First-principles data

Within Boltzmann equation in r²SCAN, with Zn's mass set to 24.3, Mg2O3Zn (space group Immm, No. 71) (temperature: 300, grain: 20, mass of: Zn, mass: 24.3) is found to have an average lattice thermal conductivity at 300 K for a grain size of 20 nm (BTE, r2SCAN, atomic mass of one element modified) of 11.25 W/mK.